Calculated properties

tetragonal Zr₅Fe₄Zn (space group #123); DFT-r2SCAN; zirconium 4d occupation number per atom: 3.2; occupied Zr 4d band centre relative to EF: -2.02 eV; iron 3d occupation number per atom: 6.9; occupied Fe 3d band centre relative to EF: -1.62 eV; zinc 3d occupation number per atom: 9.9; occupied Zn 3d band centre relative to EF: -7.24 eV
TaCrGe (space group Pnma); DFT-r2SCAN; electronic DOS at the Fermi energy: 0.20 per eV per atom
Eu2TeF2 (space group I4/mmm); DFT-r2SCAN; magnitude of the Eu spin magnetic moment with spin-orbit coupling: 6.72 Bohr magnetons; total spin magnetic moment with spin-orbit coupling: 13.96 μB per formula unit
orthorhombic SrTe₂F₁₁ (space group #72); DFT-HSE06; highest F on-site moment magnitude within atom-centered spheres: 0.30 Bohr magnetons
orthorhombic Ag₂PdCl₅ (space group #63); r2SCAN+rVV10; colour parameter L*: 59; colour parameter a*: 8; yellowness (b*): 9; C*: 12
BaAgBiSe3 (space group P21/m); HISS; electron effective mass: 0.29 m0
rhombohedral Sr₃V₂O₈ (space group #166), gap: HSE06; the Bethe-Salpeter equation (on r2SCAN's bands); lowest singlet exciton binding energy from the Bethe–Salpeter equation: 2.161 eV; energy of the first non-dark singlet exciton relative to the lowest singlet: 92 meV; exciton singlet–triplet splitting: 340.5 meV
tetragonal Rb₂CoV₂O₇ (space group #113); r2SCAN+U; Bader volume averaged over Rb sites: 26.1 Å^3; Bader volume averaged over Co sites: 12.1 Å^3; Bader volume averaged over V sites: 7.8 Å^3; Bader volume averaged over O sites: 18.2 Å^3